crystal  space group  method  lightness (L*)  a* coordinate in CIELAB color space  CIELAB b* (+ yellow, − blue)  chroma in the CIE L*a*b* colour space
monoclinic Ge₂MgRh₂  #11  DFT (r2SCAN)  71  -1  2  2
tetragonal BBaGa₂Ir₂  #123  DFT (r2SCAN)  73  1  4  4
orthorhombic Ge₄In₄Sr₃  #71  DFT (r2SCAN)  81  0.00  1  1
BaSrMg6  Amm2  DFT (r2SCAN)  87  5  4  6
BaZnIn  P-6m2  DFT (r2SCAN)  69  8  3  9
Ti8C5O3  R-3m  DFT (r2SCAN)  68  6  8  10
orthorhombic Ag₂PdZn₃  #65  DFT (r2SCAN)  95  -10  42  43
Ag5SeF2  Cm  DFT (r2SCAN)  64  8  5  10